Calculated properties

Crystal; Space group; Functional; ΔE to next VB (same spin) [eV]
CaPtF5; C2/c; r2SCAN meta-GGA; 0.97